{"formula": "HfSiO4", "sg": "I41/amd", "case": "F on O's site next to Ti on Hf's site", "xc": "HSE06", "total magnetization for charge state q = +1 [μ_B]": 0, "total magnetization for charge state q = 0 [μ_B]": 1, "total magnetization for charge state q = -1 [μ_B]": 2, "total magnetization for charge state q = -3 [μ_B]": 2}
{"formula": "VZrCrO6", "sg": "#102", "xc": "r²SCAN+U", "effective mass of conduction electrons within the a–b plane [mₑ]": 1.6, "conduction-band effective mass along c [mₑ]": 1.7}
{"formula": "TiHgCu2Te4", "sg": "#111", "xc": "HSE06", "calculated band gap Eg [eV]": 1.54}
{"formula": "Ti4ZnC2Sb", "sg": "P-6m2", "xc": "BLYP", "DOS near EF (about ±0.2 eV) [states/eV per atom]": 0.553}
{"formula": "CdAl4As4S", "sg": "Pmn21", "case": "start: r²SCAN", "xc": "GW (G0W0@r²SCAN)", "calculated band gap Eg [eV]": 2.65}
{"formula": "ZrBi2SrO6", "sg": "#146", "xc": "r2SCAN", "volume [Å3/atom]": 15.9}
{"formula": "HfP2", "sg": "#62", "case": "hole transport", "xc": "HSE06 + SOC", "peak relaxation-time-normalized power factor at 300 K [×10¹⁰ W/(m K² s)]": 0.51, "peak relaxation-time-normalized power factor at 600 K [×10¹⁰ W/(m K² s)]": 1.8, "peak relaxation-time-normalized power factor at 900 K [×10¹⁰ W/(m K² s)]": 3.1}
{"formula": "Zn3Mg4", "sg": "#139", "xc": "r2SCAN", "occupation n_3d per Zn atom": 10, "occupied Zn 3d band center relative to the Fermi level [eV]": -7.81}
{"formula": "WTa2Te6", "sg": "#12", "xc": "r²SCAN+rVV10", "real part of the dielectric constant at a wavelength of 633 nm": 13, "Im(ε) at 633 nm": 9.5}
{"formula": "Tl3BrF2", "sg": "#11", "xc": "r²SCAN+rVV10", "calculated direct band gap with SOC [eV]": 2.97}
{"formula": "ZrTi5C6", "sg": "C2/m", "xc": "r2SCAN", "mass density [g/cm^3]": 5.23, "energy above the convex hull of competing phases [meV per atom]": 45, "E_coh per atom [eV/atom]": 7.17, "D(EF) [per eV per atom]": 0.13}
{"formula": "CoNiRhPt", "sg": "I-4m2", "xc": "r2SCAN", "magnitude of the Co spin magnetic moment with spin-orbit coupling [μ_B]": 2.28, "magnitude of the Ni spin magnetic moment with spin-orbit coupling [μ_B]": 0.96, "magnitude of the Rh spin magnetic moment with spin-orbit coupling [μ_B]": 0.93, "magnitude of the Pt spin magnetic moment with spin-orbit coupling [μ_B]": 0.46, "total spin moment M_spin with spin–orbit coupling (SOC) [μB per formula unit]": 4.41}
{"formula": "D03-ordered Fe3Cr", "xc": "r2SCAN", "ΔHf [eV/atom]": 0.14}
{"formula": "Rh6TaTi5", "sg": "#71", "xc": "r2SCAN", "Ta-site Vzz [×10²¹ V/m²]": 10.9, "asymmetry parameter of the electric field gradient at Ta": 0.71, "magnitude of the Ta quadrupole coupling constant [MHz]": 832, "frequency of the uppermost Ta NQR line [MHz]": 169}
{"formula": "WZr2B6", "sg": "#191", "xc": "r2SCAN", "magnetic moment per atom [μ_B/atom]": 0.05}
{"formula": "Zn2NBr", "sg": "#33", "xc": "r2SCAN", "static relative permittivity": 20.8}
{"formula": "Ca4Ag3RbF12", "sg": "#204", "xc": "r2SCAN", "calculated band gap Eg [eV]": 2.89}
{"formula": "InBa3Se4Br", "sg": "#140", "case": "substitutional Sn on the In site, in the growth limit that most favours this defect", "xc": "r²SCAN+rVV10 with HSE06 band edges", "energy of formation for net charge +1 with the electron chemical potential at the VBM [eV]": -1.25, "energy of formation for net charge 0 with the electron chemical potential at the VBM [eV]": 0.93, "energy of formation for net charge -1 with the electron chemical potential at the VBM [eV]": 3.18}
{"formula": "TiCr2O8", "sg": "#15", "xc": "r²SCAN+rVV10", "E(VB) − E(VB−1) [eV]": 0.00}
{"formula": "rhombohedral EuOF", "xc": "r2SCAN", "elastic constant C11 [GPa]": 208, "elastic constant C12 [GPa]": 89.6, "elastic constant C13 [GPa]": 92.6, "elastic constant C33 [GPa]": 198, "elastic constant C44 [GPa]": 71.3, "elastic constant C14 [GPa]": 14.6}
{"formula": "NaBS2", "sg": "#167", "case": "substitutional Se on the S site (2-fold site), 1 in every 24 substituted", "xc": "LDA", "remark": "doubtful: it includes the strain energy of another functional's geometry", "substitution energy [eV]": 0.97}
{"formula": "Sr4Nb5O15", "sg": "C2/m", "case": "(20-1) surface", "xc": "r2SCAN", "E_surf [J/m^2]": 1.32}
{"formula": "CoTa8Si3", "sg": "#126", "xc": "r2SCAN", "remark": "the magnetic order is undecided", "largest atomic magnetic moment [μ_B]": 0.56, "magnetic polarization J [T]": 0.00, "modulus of the electron spin polarization P(EF) [%]": 0.00, "min(E_non-FM) − EFM [meV per magnetic atom]": -3}
{"formula": "K3PS4", "sg": "Pnma", "xc": "r²SCAN+rVV10", "elastic constant C11 [GPa]": 38.8, "elastic constant C12 [GPa]": 18.3, "elastic constant C13 [GPa]": 12.9, "elastic constant C22 [GPa]": 35.2, "elastic constant C23 [GPa]": 13.8, "elastic constant C33 [GPa]": 36.6}